HfZr3Au2 [P4mm]
functional: DFT (PBEsol)
unit-cell volume: 122.0 Å³
number of formula units Z: 1

Be4MoO7 [F-43m]
functional: DFT (r2SCAN)
unit-cell volume: 435.8 Å³
number of formula units Z: 4

Ti5Al2C3 MAX phase
functional: SevenNet-l3i5 (machine-learned potential)
unit-cell volume (hexagonal axes, 30 atoms): 398.7 Å³

NaInS2 [R-3m]
functional: DFT (r2SCAN)
unit-cell volume (hexagonal axes, 12 atoms): 251.8 Å³

Li2PtSb [F-43m]
functional: DFT (PBEsol)
unit-cell volume (16 atoms): 247.4 Å³

Hf3Zr3RuIn2 [P-62m]
functional: DFT (r2SCAN)
unit-cell volume: 195.1 Å³
number of atoms in the cell: 9

Ti3Ru [Immm]
functional: DFT (PBEsol)
unit-cell volume: 121.7 Å³
number of formula units Z: 2

TaNb3CN3 [R3m]
functional: DFT (PBE)
unit-cell volume (hexagonal axes): 262.9 Å³
number of atoms in the cell: 24

Al3InP4 [P-43m]
functional: GFN1-xTB (tight binding)
unit-cell volume: 181.2 Å³
number of formula units Z: 1

Co4Pt3Cu5 [Pmm2]
functional: DFT (PBE)
unit-cell volume: 153.8 Å³
number of atoms in the cell: 12

GdAgIn [P-62m]
functional: DFT (PBEsol)
unit-cell volume: 206.2 Å³
number of formula units Z: 3
volume per atom: 22.91 Å³

C10H12N2 [Cc]
functional: r2SCAN+D3(BJ)
unit-cell volume: 816.5 Å³
number of atoms in the cell: 96

Ga2Ir [P4/mmm]
functional: DFT (PBEsol)
unit-cell volume: 51.51 Å³
number of formula units Z: 1

ordered In2.5Al0.5N2As [P3m1]
functional: HISS
unit-cell volume: 214.2 Å³
number of atoms in the cell: 12
volume per atom: 17.85 Å³

KCa2La5Eu4 [P-3m1]
functional: r2SCAN+rVV10
unit-cell volume (12 atoms): 492.6 Å³

LiSmSe2 [R-3m]
functional: DFT (PBEsol)
unit-cell volume (hexagonal axes): 278.5 Å³
number of atoms in the cell: 12
volume per atom: 23.21 Å³